Simulation summary

r²SCAN predicts that a (100) slab of HfTi2N (Cmmm) (HfTi2N-terminated, with HfTi2N beneath) has an E_vac − E_F of 4.2 eV.
r²SCAN gives SrCoO2 (Pmn21) a highest magnetic moment on any atom of 2.33 Bohr magnetons, a μ_0M_s of 0.00 T and an energy of the lowest non-ferromagnetic order relative to the ferromagnetic state of -70.2 meV per magnetic atom.